First-principles data

## theta-Al2O3 (C2/m), +2.4% uniaxial strain along [100]
BEEF-vdW results
theoretical band gap: 4.61 eV
observed: unstrained Al2O3 (θ, C2/m): band gap 7.4 eV